Simulation summary

Task: estimate the r2SCAN+rVV10 result for PtPdSe4 [P21/c] ((001)-plane biaxial strain: +4.5%, cell clamped out of plane).
Answer: lowest optical phonon at the zone centre (negative if imaginary) 11.77 cm⁻¹

Q: What does MACE-MPA-0 (machine-learned potential) give for Mg3Zn2O5 [C2/m] (-1.5% equibiaxial strain in (010))?
A: The lowest optical phonon at the zone centre (negative if imaginary) is 132.6 cm⁻¹.

Task: estimate the PET-OMat-S (machine-learned potential) result for La10CuAu [I4/mmm].
Answer: lowest optical phonon at the zone centre (negative if imaginary) 37.13 cm⁻¹

Q: What does HSE06+D3(BJ) give for NbSnS2Se2 [C2/m]?
A: The lowest optical phonon at the zone centre (negative if imaginary) is 30.70 cm⁻¹.

Task: estimate the PET-OMat-S (machine-learned potential) result for CrB-type yttrium monosilicide (+1.6% strain along the [100] axis, no transverse cell relaxation).
Answer: lowest optical phonon at the zone centre (negative if imaginary) 139.9 cm⁻¹

Task: estimate the MACE-MPA-0 (machine-learned potential) result for La6As3PSe2 [C2/m].
Answer: lowest optical phonon at the zone centre (negative if imaginary) 61.07 cm⁻¹

Task: estimate the PBEsol result for Zn3Hg3Se5Te [P3m1].
Answer: lowest optical phonon at the zone centre (negative if imaginary) 16.73 cm⁻¹

Q: What does r2SCAN give for KBSiS4 [I-4]?
A: The lowest optical phonon at the zone centre (negative if imaginary) is 76.13 cm⁻¹, the mean lattice thermal conductivity at 300 K is 2.437 W/(m K), the lattice thermal conductivity across the c axis at 300 K is 2.802 W/(m K), the lattice thermal conductivity along the c axis at 300 K is 1.707 W/(m K) and the mean lattice thermal conductivity at 300 K with a single isotope of each element is 2.442 W/(m K).

Q: What does r2SCAN+D3(BJ) give for VMoNbS6 [Cm] (+2% equibiaxial strain in (001))?
A: The lowest optical phonon at the zone centre (negative if imaginary) is 118.9 cm⁻¹.

Task: estimate the PBEsol result for CoNiP [P4/nmm].
Answer: lowest optical phonon at the zone centre (negative if imaginary) 114.4 cm⁻¹

Q: What does PBEsol give for Ti2Ni [I4/mmm] (+2.4% equibiaxial strain in (001))?
A: The lowest optical phonon at the zone centre (negative if imaginary) is 170.0 cm⁻¹.

Task: estimate the MACE-MPA-0 (machine-learned potential) result for RuCo4Al5 [P4/mmm].
Answer: lowest optical phonon at the zone centre (negative if imaginary) 93.01 cm⁻¹

Task: estimate the PBEsol result for MgSnCl6 [R-3].
Answer: lowest optical phonon at the zone centre (negative if imaginary) 84.83 cm⁻¹

Task: estimate the MACE-MPA-0 (machine-learned potential) result for BaHfTe3 [R-3c].
Answer: lowest optical phonon at the zone centre (negative if imaginary) -30.02 cm⁻¹

Q: What does PBEsol give for FeSi-type ruthenium monosilicide?
A: The lowest optical phonon at the zone centre (negative if imaginary) is 163.9 cm⁻¹.

Q: What does r2SCAN give for Al2PAs [R-3m] (+2.4% biaxial strain in the (0001) plane, other dimensions held)?
A: The lowest optical phonon at the zone centre (negative if imaginary) is 65.37 cm⁻¹.

Task: estimate the r2SCAN result for WAs2 (tungsten diarsenide) [C2/m] (ε_[010] = +1%, uniaxial).
Answer: lowest optical phonon at the zone centre (negative if imaginary) 121.2 cm⁻¹

Q: What does HSE06+D3(BJ) give for ZrTiSe2Te2 [P3m1]?
A: The lowest optical phonon at the zone centre (negative if imaginary) is 36.12 cm⁻¹.

Task: estimate the HSE06 result for NiAs-type scandium monotelluride (+2% equibiaxial strain in (11-20)).
Answer: lowest optical phonon at the zone centre (negative if imaginary) 115.9 cm⁻¹

Q: What does HSE06 give for IrPdCuGa [F-43m] (-1% equibiaxial strain in (001))?
A: The lowest optical phonon at the zone centre (negative if imaginary) is 146.4 cm⁻¹.

Q: What does MACE-MPA-0 (machine-learned potential) give for rhombohedral BiFeO3 [R3c] (-1% uniaxial strain along [0001])?
A: The lowest optical phonon at the zone centre (negative if imaginary) is 83.00 cm⁻¹.

Q: What does r2SCAN give for Mg4Cd2TeSe5 [P1]?
A: The lowest optical phonon at the zone centre (negative if imaginary) is 42.45 cm⁻¹, the mean electronic relative permittivity is 4.997 and the long-wavelength refractive index (mean over directions) is 2.235.

Task: estimate the r2SCAN+D3(BJ) result for ZnTiF6 (zinc hexafluorotitanate) [R-3].
Answer: lowest optical phonon at the zone centre (negative if imaginary) 119.8 cm⁻¹, mean electronic relative permittivity 2.599, long-wavelength refractive index (mean over directions) 1.612 and birefringence (extraordinary less ordinary index) 0.020

Q: What does PBEsol give for SnSiO4 [I-4] (at 5 GPa)?
A: The lowest optical phonon at the zone centre (negative if imaginary) is 126.7 cm⁻¹.

Q: What does r2SCAN give for Ti4Ru3Cu [Pmmm]?
A: The lowest optical phonon at the zone centre (negative if imaginary) is 74.75 cm⁻¹.

Q: What does MACE-MPA-0 (machine-learned potential) give for Nb2MoAu [Fm-3m]?
A: The lowest optical phonon at the zone centre (negative if imaginary) is 123.7 cm⁻¹.

Task: estimate the EAM (force field) result for CoPt2Ni [P2/m] ((001)-plane biaxial strain: +2.4%, cell clamped out of plane).
Answer: lowest optical phonon at the zone centre (negative if imaginary) 74.96 cm⁻¹

Q: What does HSE06+D3(BJ) give for C10H5FN2 [P-1] (at 1.5 GPa) (remark: doubtful: the cell isn't fully relaxed)?
A: The lowest optical phonon at the zone centre (negative if imaginary) is 53.56 cm⁻¹.

Q: What does HSE06 give for L12 AlCu3?
A: The lowest optical phonon at the zone centre (negative if imaginary) is 154.8 cm⁻¹.

Task: estimate the r2SCAN result for Na3Ba2CaP2As [Amm2].
Answer: lowest optical phonon at the zone centre (negative if imaginary) 68.69 cm⁻¹, mean electronic relative permittivity 7.457 and long-wavelength refractive index (mean over directions) 2.731

Task: estimate the r2SCAN result for BaAg2Se2 [I41/amd].
Answer: lowest optical phonon at the zone centre (negative if imaginary) 16.36 cm⁻¹

Task: estimate the r2SCAN+D4 result for Li2RaSiS4 [I-42m].
Answer: lowest optical phonon at the zone centre (negative if imaginary) 81.72 cm⁻¹, mean electronic relative permittivity 4.216, long-wavelength refractive index (mean over directions) 2.053 and birefringence (extraordinary less ordinary index) 0.018